Calculated properties

Within AM05, SrRu3Ga2 in P6/mmm is found to have a unit cell volume of 103.7 Å³, a number of formula units Z of 1 and a volume per atom of 17.28 Å³.